Calculated properties

Crystal & Space group & Functional & Result \\
\hline
Ba$_2$FeReO$_6$ & I4/mmm & r²SCAN+U & net magnetic moment 3.0 μB/formula unit \\
LiSrN & P4$_2$/mmc & r²SCAN & magnetic moment 0.00 μB per formula unit \\